DFT results

1. Bi2CrNiO6 [P4mm, tetragonal]: DFT (PBEsol) unit cell volume (10 atoms) 119.9 Å³
2. CsNdCuTe3 [R3m, rhombohedral]: optB86b-vdW volume of the unit cell (hexagonal axes) 630.0 Å³, number of formula units Z 3
3. GdAlH6 [R-3m, rhombohedral]: DFT (PBEsol) unit cell volume (hexagonal axes, Z = 3) 200.4 Å³
4. CsAgCdS2 [I-4m2, tetragonal]: DFT (PBEsol) unit cell volume (Z = 2) 253.6 Å³
5. Hg2GeSe4 [Aem2]: DFT-LDA cell volume V (28 atoms) 706.6 Å³
6. RbCo2O4 [Cc, monoclinic]: r²SCAN+U unit cell volume (28 atoms) 468.7 Å³
7. ordered W0.1Mo0.9 [P4/mmm, tetragonal]: DFT (PBEsol) volume of the unit cell 153.6 Å³, number of atoms in the cell 10, volume per atom 15.36 Å³
8. ordered Cs0.5Li0.5YTe2 [Cmcm, orthorhombic]: r²SCAN+rVV10 conventional cell volume 1080 Å³, number of atoms in the cell 32
9. InGaAlSb3 [Cm, monoclinic]: PET-OMAD-S (machine-learned potential) unit cell volume (12 atoms) 367.3 Å³
10. cubic lithium bismuthide: PET-MAD-S 1.6 (machine-learned potential) cell volume V (16 atoms) 300.0 Å³
11. titanium dioxide(B) [C2/m, monoclinic]: Buckingham (force field) unit cell volume 286.5 Å³, number of formula units Z 8
12. Co4Ge3As [Pm, monoclinic]: r2SCAN meta-GGA volume of the unit cell 104.2 Å³, number of atoms in the cell 8
13. cubic PbMoO3: PET-OMat-S (machine-learned potential) conventional cell volume 68.35 Å³, number of atoms in the cell 5, volume per atom 13.67 Å³
14. CoPtGe2 [Pmc2_1, orthorhombic]: r2SCAN meta-GGA unit cell volume 116.6 Å³, number of atoms in the cell 8
15. Pb2TeBr2 [R-3m, rhombohedral]: vdW-DF-cx unit cell volume (hexagonal axes) 521.1 Å³, number of atoms in the cell 15
16. Mg4Ag2Al [R-3m, rhombohedral]: r2SCAN meta-GGA unit cell volume (hexagonal axes) 416.9 Å³, number of atoms in the cell 21
17. rutile-type copper(II) fluoride [P4_2/mnm, tetragonal]: PET-OMat-S (machine-learned potential) unit cell volume (Z = 2) 69.46 Å³
18. Li3TmCuO4 [P-1, triclinic]: DFT (PBEsol) conventional cell volume (Z = 1) 91.98 Å³
19. SrCaAl [Pnma, orthorhombic]: r2SCAN meta-GGA volume of the unit cell 419.5 Å³, number of atoms in the cell 12, volume per atom 34.96 Å³
20. KAcSeTe [R3m]: DFT (PBEsol) unit cell volume (hexagonal axes) 440.1 Å³, number of atoms in the cell 12, volume per atom 36.68 Å³
21. CoNiPt4 [C2/m, monoclinic]: r2SCAN meta-GGA conventional cell volume (12 atoms) 168.7 Å³
22. Au7Sn2C [P-1, triclinic]: r2SCAN meta-GGA cell volume V (80 atoms) 1550 Å³, volume per atom 19.37 Å³
23. tin [Cmcm, orthorhombic]: DFT (PBEsol) volume of the conventional unit cell 108.0 Å³, number of atoms in the cell 4, volume per atom 26.99 Å³
24. RbCeHgSe3 [Cmcm, orthorhombic]: r²SCAN+rVV10 unit-cell volume (Z = 4) 740.2 Å³